First-principles data

NaCa2AuBi2 (P3m1) | r²SCAN | unit-cell volume (Z = 1) 166.3 Å³
triclinic In2RuMoSe6 (P-1) | r2SCAN+rVV10 | unit-cell volume 1462 Å³ | number of atoms in the cell 60
BiRhO3 (R3c) | r²SCAN | unit-cell volume (hexagonal axes) 371.4 Å³ | number of atoms in the cell 30
trigonal AlGeTe3 (P-31m) | r2SCAN+rVV10 | unit-cell volume (Z = 2) 298.5 Å³
tetragonal Mo2Ru (I4/mmm) | r²SCAN | unit-cell volume (Z = 2) 90.90 Å³ | volume per atom 15.15 Å³
monoclinic KErP4O12 (P21) | r²SCAN | unit-cell volume (36 atoms) 465.8 Å³
triclinic TlLu7Ge4O20 (P1) | r²SCAN | unit-cell volume (Z = 1) 412.5 Å³
alpha-Hf | PET-MAD-S 1.6 (machine-learned potential) | unit-cell volume 45.02 Å³ | number of atoms in the cell 2
monoclinic CoPtAl2 (P21) | HSE06 | unit-cell volume 109.2 Å³ | number of atoms in the cell 8
orthorhombic CuNCO (Cmcm) | r2SCAN+D4 | unit-cell volume 202.6 Å³ | number of atoms in the cell 16
monoclinic TaNb7C4N4 (C2) | r²SCAN | unit-cell volume 357.6 Å³ | number of atoms in the cell 32
orthorhombic Mg2HgSTe2 (Imm2) | r²SCAN | unit-cell volume 366.6 Å³ | number of formula units Z 2 | volume per atom 30.55 Å³
tetragonal Ce2Ni4InSi3 (P-4m2) | r²SCAN | unit-cell volume (10 atoms) 161.8 Å³
orthorhombic Sr2Au5Si3 (Ibam) | r²SCAN | unit-cell volume (40 atoms) 826.8 Å³ | volume per atom 20.67 Å³
orthorhombic Eu3Ti2O5 (Immm) | r2SCAN+U | unit-cell volume 287.0 Å³ | number of formula units Z 2
orthorhombic SrMgIn4Pd2 (Immm) | PET-OMat-S (machine-learned potential) | unit-cell volume (16 atoms) 380.7 Å³ | volume per atom 23.80 Å³
hexagonal MnRuAs (P-62m) | PBE | unit-cell volume (Z = 3) 133.2 Å³ | volume per atom 14.80 Å³
monoclinic Al6AsPS4 (C2/m) | HSE06 | unit-cell volume 407.8 Å³ | number of atoms in the cell 24
L12 AuCu3 | PBEsol | unit-cell volume (4 atoms) 51.31 Å³
trigonal BiCu(CO3)2 (P3121) | r2SCAN+rVV10 | unit-cell volume 340.8 Å³ | number of atoms in the cell 30 | volume per atom 11.36 Å³
MgZnSe2 (R3m) | LDA | unit-cell volume (hexagonal axes) 280.1 Å³ | number of atoms in the cell 12
tetragonal AgAu2N (P4/mmm) | PBEsol | unit-cell volume (Z = 1) 76.22 Å³
rhombohedral VB2 (R-3m) | PBEsol | unit-cell volume (hexagonal axes) 147.2 Å³ | number of formula units Z 6 | volume per atom 8.178 Å³
Na2Ti3O7 (P21/m) | revPBE | unit-cell volume (24 atoms) 306.5 Å³